DFT results

When NaY2AgSe4 (#10) (-3% strain applied along the [010] axis) is calculated with r²SCAN, the strain energy is 6.163 meV per atom and the uniaxial stress σ (positive in tension) is -2.667 GPa.
When Y2C3N6 (#12) (under biaxial strain of -4.5% in the (001) plane) is calculated with r²SCAN, the strain energy is 30.61 meV per atom and the average in-plane stress (tensile positive) is -9.197 GPa.
When 3R-WS2 (R3m) (-2.4% biaxial strain in the (0001) plane) is calculated with PET-MAD-S 1.6+D3(BJ) (machine-learned potential), the strain energy is 22.13 meV per atom and the average in-plane stress (tensile positive) is -8.258 GPa.
We ran SevenNet-l3i5 (machine-learned potential) on TaNbAsP (#7) (under biaxial strain of +0.5% in the (010) plane) and found that its strain energy is 1.006 meV per atom and its average in-plane stress (tensile positive) is 1.873 GPa.
We ran vdW-DF-cx on SrMgAl4 (#191) (-2% strain applied along the [11-20] axis) (remark: doubtful: the k-mesh, or the interpolation on it, may be too coarse) and found that its strain energy is -0.818 meV per atom and its uniaxial stress σ (positive in tension) is -0.065 GPa.
When Al3P2As (I-4m2) (+1.5% biaxial strain in the (001) plane) is calculated with Hartree-Fock, the strain energy is 3.902 meV per atom and the average in-plane stress (tensile positive) is 2.282 GPa.
When Cs2YScSe4 (#164) (under biaxial strain of +1.2% in the (11-20) plane) is calculated with PET-MAD-S 1.6 (machine-learned potential), the strain energy is 2.456 meV per atom and the average in-plane stress (tensile positive) is 1.118 GPa.
When La2PtCu (#38) (under biaxial strain of -3.6% in the (100) plane) is calculated with MACE-MPA-0 (machine-learned potential), the strain energy is 11.28 meV per atom and the average in-plane stress (tensile positive) is -2.223 GPa.
When Zr5TaGe4 (P4/m) (+2% biaxial strain in the (001) plane, other dimensions held) is calculated with GAM, the strain energy is 14.01 meV per atom and the average in-plane stress (tensile positive) is 6.201 GPa.
We ran SCAN+rVV10 on MgHgS2 (#166) (under biaxial strain of -0.5% in the (0001) plane) and found that its strain energy is 0.382 meV per atom and its average in-plane stress (tensile positive) is -0.394 GPa.
When RbVBr6 (#216) (+4.5% strain along [001], no Poisson relaxation) is calculated with vdW-DF-cx, the strain energy is 3.749 meV per atom and the uniaxial stress σ (positive in tension) is 0.784 GPa.
We ran r²SCAN on hexalithium uranate (#166) (under biaxial strain of +3% in the (0001) plane) and found that its strain energy is 11.66 meV per atom and its average in-plane stress (tensile positive) is 5.245 GPa.
When 2H delafossite silver aluminium oxide (+2% strain applied along the [0001] axis) is calculated with LDA, the strain energy is 6.682 meV per atom and the uniaxial stress σ (positive in tension) is 9.816 GPa.
When thorianite (thorium(IV) oxide) (-2.25% strain applied along the [111] axis) is calculated with GGA-PBEsol, the strain energy is 5.102 meV per atom and the uniaxial stress σ (positive in tension) is -4.957 GPa.
We ran LDA on aluminium tetraoxycarbide (#36) (+1% biaxial (001) strain at constant perpendicular cell length) and found that its strain energy is 2.406 meV per atom and its average in-plane stress (tensile positive) is 3.149 GPa.
We ran GGA-PBEsol on Na2FeC5N6H4O3 (#58) (under biaxial strain of -3% in the (001) plane) and found that its strain energy is 2.063 meV per atom and its average in-plane stress (tensile positive) is -0.852 GPa.
When zirconium triselenide (#11) (+1.6% strain along [001], no Poisson relaxation) is calculated with GFN1-xTB (tight binding) (remark: doubtful: it relaxed to a cell whose proportions differ from the given one's by over 8%), the strain energy is 0.998 meV per atom and the uniaxial stress σ (positive in tension) is 0.882 GPa.
When Y4Hf3 (#139) (under biaxial strain of +1% in the (001) plane) is calculated with PET-OMat-S (machine-learned potential), the strain energy is 1.028 meV per atom and the average in-plane stress (tensile positive) is 0.597 GPa.
When tungstia (#60) (under biaxial strain of -2% in the (001) plane) is calculated with GGA-PBEsol, the strain energy is 3.210 meV per atom and the average in-plane stress (tensile positive) is -1.174 GPa.
We ran rigid-ion Morse (force field) on Ba2SrO3 (#71) (+3% strain along [010], no Poisson relaxation) and found that its strain energy is 6.888 meV per atom and its uniaxial stress σ (positive in tension) is 3.531 GPa.
We ran PET-OMat-S (machine-learned potential) on La4SnPbO10 (P2/m) (+3% uniaxial strain along [010]) and found that its strain energy is 7.805 meV per atom and its uniaxial stress σ (positive in tension) is 5.972 GPa.
We ran r2SCAN+D3(BJ) on AlBPSb (#156) (under biaxial strain of +2% in the (0001) plane) and found that its strain energy is 10.30 meV per atom and its average in-plane stress (tensile positive) is 4.305 GPa.
When gray arsenic (under biaxial strain of -2.4% in the (0001) plane) is calculated with PET-OMat-S+D3(BJ) (machine-learned potential) (remark: doubtful: it relaxed to a cell whose proportions differ from the given one's by over 8%), the strain energy is 9.084 meV per atom and the average in-plane stress (tensile positive) is -2.884 GPa.
When HgTe (F-43m) (-1.5% uniaxial strain along [110], other dimensions held) is calculated with PBEsol+D3(BJ), the strain energy is 1.659 meV per atom and the uniaxial stress σ (positive in tension) is -1.048 GPa.
We ran r2SCAN+D4 on NaSrAlH6 (#216) (+3% shear deformation between [001] and [110]) and found that its strain energy is 0.855 meV per atom and its tangential stress is 0.824 GPa.
When aluminium arsenide (#136) (-1.2% strain applied along the [110] axis) is calculated with LDA, the strain energy is 0.751 meV per atom and the uniaxial stress σ (positive in tension) is -0.813 GPa.
When rock salt titanium(IV) carbide (#225) (+0.75% strain applied along the [001] axis) is calculated with PET-MAD-S 1.6 (machine-learned potential), the strain energy is 0.774 meV per atom and the uniaxial stress σ (positive in tension) is 3.222 GPa.
We ran GGA-PBEsol on BaZnSb2 (#129) (under biaxial strain of +2.4% in the (001) plane) and found that its strain energy is 9.089 meV per atom and its average in-plane stress (tensile positive) is 2.011 GPa.
We ran rev-vdW-DF2 on InAlS3 (#160) (+2.25% biaxial (0001) strain at constant perpendicular cell length) and found that its strain energy is 9.385 meV per atom and its average in-plane stress (tensile positive) is 3.023 GPa.
We ran GGA-PBEsol on Mn5Si3 (P63/mcm) (+0.5% biaxial strain in the (0001) plane) and found that its strain energy is 0.658 meV per atom and its average in-plane stress (tensile positive) is 2.676 GPa.
When Li2SnGeSe3S (#8) (under biaxial strain of +1.6% in the (100) plane) is calculated with r²SCAN, the strain energy is 2.722 meV per atom and the average in-plane stress (tensile positive) is 1.114 GPa.
When L12 Mn3Ge (#221) (+2.4% strain along [001], no Poisson relaxation) is calculated with HSE06 (remark: doubtful), the strain energy is 3.565 meV per atom and the uniaxial stress σ (positive in tension) is 2.426 GPa.